DSH gives PbMg3SeTe3 (P3m1) (on the lattice of HgMg3SeTe3) a theoretical energy band gap of 2.3 eV.